Calculated properties

Ca$_2$MnGaS$_5$ [Cmc2$_1$, orthorhombic] was studied in r²SCAN, where its vibrational entropy (50 K) equals 21.6 J/(mol K), its vibrational entropy (100 K) equals 77.4 J/(mol K), its vibrational entropy (200 K) equals 185.4 J/(mol K), its vibrational entropy (298 K) equals 262.8 J/(mol K), its vibrational entropy (600 K) equals 412.2 J/(mol K) and its vibrational entropy (1000 K) equals 525.6 J/(mol K).
HgTe [P3221] was studied in GGA-PBEsol, where its entropy at 298.15 K equals 109.44 J/(mol K). Measurements on HgTe (sphalerite, F-43m) find a standard entropy of 111.5 J/(mol K) (298 K).
Within ab initio molecular dynamics (r2SCAN, at a learned potential's melting point), Zr$_4$CuAl$_7$ [R$\bar{3}$m, rhombohedral] (temperature: melting, phases: both) is found to have a heat of fusion by ab initio dynamics of 406 kJ/mol, a change of volume on melting by ab initio dynamics of 8.2 %, a density of the melt at the calculated melting point, by ab initio dynamics of 4.28 g/cm³, a mean diffusion coefficient of the melt's atoms at the calculated melting point, by ab initio dynamics of 1.7 10⁻⁵ cm²/s, a density of states at the Fermi level of the melt at the calculated melting point, by ab initio dynamics of 0.63 per eV and atom and a volume of the crystal at the calculated melting point, by ab initio dynamics of 18.45 Å³ per atom.
Within r²SCAN, WRh3Ga2 [P4/mmm] is found to have an energy above hull of 30 meV/atom, a cohesive energy of 5.52 eV/atom, a states at Fermi level of 0.44 per eV per atom, an unenhanced Sommerfeld coefficient of 6.18 mJ/(mol K²), a density of 12.63 g/cm³ and a formation energy with spin-orbit coupling of -0.514 eV/atom.
Within r²SCAN, rock-salt AgF [Fm-3m] is found to have an energy above hull of 20 meV/atom, a cohesive energy of 3.01 eV/atom, a states at Fermi level of 0.06 per eV per atom, an unenhanced Sommerfeld coefficient of 0.26 mJ/(mol K²) and a density of 7.07 g/cm³. Experimentally, it has a cohesive energy of 136 kcal/mol (six-coordinate structure) and a density of 7.076 g/cm³ (293 K).
Within r2SCAN+rVV10, amorphous 20.4Ta$_2$O$_5$-40.8TiO$_2$-11.2Bi$_2$O$_3$-27.6TeO$_2$ (mol%) (remark: a learned potential made the glass) is found to have a vibrational entropy at 300 K of 2.59 k_B per atom and a zero-point energy of 67.3 meV/atom.
Within r²SCAN, YNiZn$_3$ [P2$_1$/m, monoclinic] is found to have an energy above hull of 87 meV/atom, a cohesive energy of 2.96 eV/atom, a states at Fermi level of 0.62 per eV per atom, an unenhanced Sommerfeld coefficient of 7.30 mJ/(mol K²) and a density of 6.83 g/cm³.
ScGaO$_3$ [P6$_3$cm, hexagonal] was studied in r2SCAN, harmonic, at constant volume, where its harmonic heat capacity at 298 K by r2SCAN equals 93.0 J/(mol K).
Within r²SCAN, Ti$_8$NbBi$_2$ [C2/m, monoclinic] is found to have an energy above hull of 0.0 meV/atom, a cohesive energy of 4.55 eV/atom, a states at Fermi level of 0.44 per eV per atom, an unenhanced Sommerfeld coefficient of 11.3 mJ/(mol K²), a density of 7.21 g/cm³ and a formation energy with spin-orbit coupling of -0.122 eV/atom.
W2CoB2 [Immm] was studied in PET-OMAD-S (machine-learned potential), where its lowest optical phonon at the zone centre (negative if imaginary) equals 171.7 cm⁻¹, its mean linear thermal expansion coefficient at 300 K equals 5.687 10⁻⁶/K, its mean Grüneisen parameter at 300 K equals 1.699, its heat capacity at constant pressure at 300 K equals 98.70 J/(mol K) and its entropy at 298.15 K equals 101.55 J/(mol K).
CoPdSn$_4$ [P4/mmm, tetragonal] was studied in PBEsol+DMFT, where its electronic heat capacity coefficient γ equals 8.442 mJ/(mol K²).
CaLaNi$_2$Sb$_2$ [P6$_3$/mmc, hexagonal] was studied in r²SCAN, where its energy above hull equals 45 meV/atom, its cohesive energy equals 4.25 eV/atom, its states at Fermi level equals 0.45 per eV per atom, its unenhanced Sommerfeld coefficient equals 6.30 mJ/(mol K²), its density equals 6.41 g/cm³ and its formation energy with spin-orbit coupling equals -0.846 eV/atom.
Ba$_2$SrRuO$_5$ [Immm, orthorhombic] was studied in PBEsol+DMFT, where its electronic heat capacity coefficient γ equals 56.466 mJ/(mol K²).
Within r²SCAN, La2Au2Si3 [Cmcm] is found to have an energy above hull of 88 meV/atom, a cohesive energy of 4.86 eV/atom, a states at Fermi level of 0.24 per eV per atom, an unenhanced Sommerfeld coefficient of 4.06 mJ/(mol K²), a density of 8.45 g/cm³ and a formation energy with spin-orbit coupling of -0.768 eV/atom.
CuInMo$_2$O$_8$ [C2/c, monoclinic] was studied in r²SCAN, where its vibrational entropy (50 K) equals 16 J/(mol K), its vibrational entropy (100 K) equals 60 J/(mol K), its vibrational entropy (200 K) equals 155 J/(mol K), its vibrational entropy (298 K) equals 236 J/(mol K), its vibrational entropy (600 K) equals 415 J/(mol K) and its vibrational entropy (1000 K) equals 559 J/(mol K).
a (110)-oriented VSnS$_4$ surface [Imma, orthorhombic] (film thickness 9.8 Å) was studied in PBEsol+DMFT, where its electronic heat capacity coefficient γ equals 28.932 mJ/(mol K²).